DFT results

In the lab, MgTiO3 (R-3) shows a band gap of 3.7 eV (298 K). According to DFT-r2SCAN, geikielite (MgTiO₃) has a calculated E_g of 4.06 eV.

According to DFT-HSE06, TlVO₂(SeO₃) (space group Pna2₁) has a calculated E_g of 3.51 eV.

According to DD-RSH-CAM with spin-orbit coupling, Cu2ZrCl6 (space group P-3) has a calculated E_g of 4.47 eV.

At the GW (G₀W₀@r²SCAN) level, In2GaAlSe6 (space group Pm) shows a calculated E_g of 1.73 eV.

At the DFT-r2SCAN level, Ca₂BN₂F (space group Immm) shows a calculated E_g of 3.64 eV.

At the DFT-r2SCAN level, MgMoBe₄ (space group F4̄3m) shows a calculated E_g of 0.00 eV.

At the WC level, ZrTiC (space group R3m) shows a calculated E_g of 0.00 eV.

At the LAK level, RuAs4 (space group P21/c) shows a calculated E_g of 0.39 eV.